Computed values

CuAu-ordered GaAlAs2, +1.6% uniaxial strain along [001]
functional: AM05
hole mass (harmonic mean over directions): 0.148 m_e
energy relative to the unstrained cell: 1.338 meV/atom
uniaxial stress, positive in tension: 1.246 GPa